According to r²SCAN, Ti2W2C3 (space group C2/m) has a Ti-3d N(EF) per eV per Ti atom of 0.32, a W-5d N(EF) per eV per W atom of 0.61 and a C-2p N(EF) per eV per C atom of 0.098.
According to r²SCAN, Ce2CoGa9Ge2 (space group P4/nmm) has a Ce-5d N(EF) per eV per Ce atom of 0.41, a Ce-4f N(EF) per eV per Ce atom of 1.37, a Co-3d N(EF) per eV per Co atom of 0.60, a Ga-4s N(EF) per eV per Ga atom of 0.034, a Ga-4p N(EF) per eV per Ga atom of 0.26 and a Ge-4s N(EF) per eV per Ge atom of 0.033.
According to r2SCAN+rVV10, Y3BiSb2 (space group P-3m1) has an Y-4d N(EF) per eV per Y atom of 0.14, a Bi-6s N(EF) per eV per Bi atom of 0.00, a Bi-6p N(EF) per eV per Bi atom of 0.098, a Sb-5s N(EF) per eV per Sb atom of 0.00 and a Sb-5p N(EF) per eV per Sb atom of 0.076.
According to r²SCAN, ZrTi4N (space group C2/c) has a Zr-4d N(EF) per eV per Zr atom of 0.54, a Ti-3d N(EF) per eV per Ti atom of 0.69 and a N-2p N(EF) per eV per N atom of 0.051.
At the r²SCAN level, CaY2GaO (space group P4/mmm) shows a Ca-3d N(EF) per eV per Ca atom of 0.31, an Y-4d N(EF) per eV per Y atom of 0.73, a Ga-4s N(EF) per eV per Ga atom of 0.001, a Ga-4p N(EF) per eV per Ga atom of 0.016 and an O-2p N(EF) per eV per O atom of 0.020.
According to r2SCAN+rVV10, Sr2MgAu3Sb4 (space group P-4m2) has a Sr-4d N(EF) per eV per Sr atom of 0.10, an Au-5d N(EF) per eV per Au atom of 0.042, a Sb-5s N(EF) per eV per Sb atom of 0.027 and a Sb-5p N(EF) per eV per Sb atom of 0.17.
At the r²SCAN level, Ca4PtN (space group C2/c) shows a Ca-3d N(EF) per eV per Ca atom of 0.29, a Pt-5d N(EF) per eV per Pt atom of 0.064 and a N-2p N(EF) per eV per N atom of 0.17.
At the r²SCAN level, V5Ru6Zn (space group Cmmm) shows a V-3d N(EF) per eV per V atom of 1.13, a Ru-4d N(EF) per eV per Ru atom of 0.38 and a Zn-3d N(EF) per eV per Zn atom of 0.009.
According to r²SCAN, Ca2Mg7 (space group R-3m) has a Ca-3d N(EF) per eV per Ca atom of 0.79.
According to r²SCAN, TiNiCuGa (space group F-43m) has a Ti-3d N(EF) per eV per Ti atom of 0.81, a Ni-3d N(EF) per eV per Ni atom of 0.37, a Cu-3d N(EF) per eV per Cu atom of 0.14, a Ga-4s N(EF) per eV per Ga atom of 0.010 and a Ga-4p N(EF) per eV per Ga atom of 0.19.
At the r²SCAN level, LuNi2Si2 (space group I4/mmm) shows a Lu-5d N(EF) per eV per Lu atom of 0.66, a Lu-4f N(EF) per eV per Lu atom of 0.004, a Ni-3d N(EF) per eV per Ni atom of 0.72 and a Si-3p N(EF) per eV per Si atom of 0.32.
At the r²SCAN level, Zr3NiIr2Zn2Al (space group Amm2) shows a Zr-4d N(EF) per eV per Zr atom of 1.04, a Ni-3d N(EF) per eV per Ni atom of 0.46, an Ir-5d N(EF) per eV per Ir atom of 0.46, a Zn-3d N(EF) per eV per Zn atom of 0.014 and an Al-3p N(EF) per eV per Al atom of 0.62.